Simulation summary

Compound, Space group, Theory, Result
ordered Sn1.5Ge0.5C, "I-4m2, #119", PET-OMAD-S (machine-learned potential), volume of the unit cell (12 atoms) 234.1 Å³
InS2Sc, "P6_3/mmc, #194", hybrid DFT (HSE06), volume of the unit cell 180.8 Å³; number of atoms in the cell 8; volume per atom 22.60 Å³